Crystal & Space group & System & Theory & Energy of disordered spins above the order [meV per spin] & Share of their size that disordered spins keep [%] & Change of pressure as the spins disorder [GPa] \\
\hline
YMn6GaGe5 & P-6m2 & transition: Néel & DFT (r2SCAN) & 85 & 103 & 1.7 \\
MnInAs & P4/nmm & transition: Néel & DFT-PBE & 133 & 95 & -0.7 \\
Mn3FeSb4 & P-3m1 & transition: Curie & DFT-PBE & 58 & 97 & -0.9 \\
Th2Co15Cu2 & R-3m & transition: Curie & DFT (r2SCAN) & 228 & 86 & 0.3 \\